First-principles data

formula; space group; functional; remark; net spin moment [Bohr magnetons per atom]
barium molybdenum fluoride BaMo2F8; Immm; HSEsol; not the ground state; 0.5
strontium germanide Sr5Ge4; Pnma; r²SCAN; -; 0.2
lithium nickel manganese oxide Li3Ni3MnO8; P-1; r2SCAN+U; -; 0.0
GdZnAsO; R-3m; r²SCAN; -; 1.8